Within DFT (r2SCAN), trigonal F9HgK3Na2 (space group P-3m1) is found to have a distance to the convex hull of 40 meV/atom, a crystal binding energy relative to isolated atoms of 3.21 eV per atom, a calculated density of 3.64 g/cm3 and a heat of formation with spin-orbit effects included of -2.345 eV per atom.
Within DFT (r2SCAN), tetragonal Co9TiV2 (space group P4/mmm) is found to have an interband contribution to ε2 at 0.5 eV of 39, an interband contribution to ε2 at 0.75 eV of 35, an interband contribution to ε2 at 1 eV of 37, an interband contribution to ε2 at 1.25 eV of 45, an interband contribution to ε2 at 1.5 eV of 44 and an interband contribution to ε2 at 2 eV of 47.
a Ca3VN3(010)/WSe2(0001) stack was studied in r²SCAN+rVV10, where its separation work equals 0.572 J m⁻², its shortest interatomic distance across the interface equals 3.09 Å and its interfacial dipole shift equals -1.72 eV.
Within DFT (r2SCAN), tetragonal GaMnV4 (space group P4/mmm) is found to have an avg. Im ε_inter for λ from 800 to 2500 nm of 34.
Within hybrid DFT (HSE06), monoclinic HoRb2Se4Sm (space group P2/m) (remark: 4f levels left out) is found to have a calculated smallest direct band-gap energy Eg,dir of 2.66 eV.
Within r²SCANh, orthorhombic Ca2FP (space group Pmmn) (+3% equibiaxial strain in (001), other strain components zero) is found to have a calculated direct band gap of 2.164 eV, an energy relative to the unstrained structure of 16.42 meV/atom and an average in-plane normal stress (+ tensile, − compressive) of 3.873 GPa.
hexagonal S3Ta2 (space group P6322) was studied in DFT (r2SCAN), where its Ta c-axis RMS displacement at 298 K equals 0.055 Å, its √⟨u_⊥c²⟩ of Ta at 298 K equals 0.057 Å, its S c-axis RMS displacement at 298 K equals 0.065 Å and its √⟨u_⊥c²⟩ of S at 298 K equals 0.065 Å.
Within r²SCAN+rVV10, a hexagonal NbN(10-10)/SrAl4O7(100) stack (remark: this method failed a lab check: work of separation) is found to have a separation work of 0.811 J m⁻².
Within r²SCAN+rVV10, orthorhombic Ba2Sb2Sn (space group Cmc21) (evaluated at temperature T = 300 K) is found to have an upper cut-off frequency enclosing 50% of the integrated spectral thermal conductivity κ(ω) of 30 cm-1 and an upper cut-off frequency enclosing 90% of the integrated spectral thermal conductivity κ(ω) of 73 cm-1.
Tl2MoCl2F4 (space group C2/m) was studied in r²SCAN+U, where its Vzz at the Tl nucleus equals 6.35 ×10²¹ V/m², its asymmetry parameter of the electric field gradient at Tl equals 0.81, its Vzz at the Mo nucleus equals -5.05 ×10²¹ V/m², its asymmetry parameter of the electric field gradient at Mo equals 0.75, its modulus of the molybdenum nuclear quadrupole coupling e²Qq/h equals 2.68 MHz and its highest Mo NQR frequency equals 0.740 MHz.
Within r²SCAN+rVV10 shifted to the HSE06 gap, tetragonal AgScTe2 (space group P-421m) is found to have a calculated onset–gap separation (E_onset − E_gap) of 0.49 eV, a lowest photon energy with direct absorption coefficient α_dir ≥ 10 μm⁻¹ of 1.91 eV, an α_dir(589 nm) of 39 per μm and an ideal solar cell efficiency η (thickness L = 0.5 μm, direct absorption) of 20.0 %.
Within DFT (PBEsol), orthorhombic MgSc2 (space group Cmcm) is found to have a volume per atom of 23 Å³ per atom.
orthorhombic Cl6Cs2InTi (space group Immm) was studied in r²SCAN+U+rVV10, where its Vzz at the Cs nucleus equals -0.68 ×10²¹ V/m², its asymmetry parameter of the electric field gradient at Cs equals 0.49, its modulus of the cesium nuclear quadrupole coupling e²Qq/h equals 0.057 MHz, its highest Cs NQR frequency equals 0.012 MHz, its Vzz at the In nucleus equals -0.57 ×10²¹ V/m² and its asymmetry parameter of the electric field gradient at In equals 0.15.
Within r²SCAN+rVV10, monoclinic Br2CoTh2 (space group C2/m) is found to have a calculated Eg of 0.0 eV.
a SrPd5(10-10)/MgO(100) stack was studied in r²SCAN+rVV10, where its shortest interatomic distance across the interface equals 2.29 Å and its interfacial dipole shift equals 1.34 eV.
Within r²SCAN+D3(BJ)-ATM, monoclinic Bi2O7Si2 (space group C2/m) (under 12 GPa pressure) is found to have a wavenumber of the lowest-lying optical phonon at the Brillouin zone centre (negative if imaginary) of 71.52 cm-1, a one-third of the trace of the high-frequency dielectric tensor of 4.232 and an orientationally averaged refractive index in the long-wavelength limit of 2.057.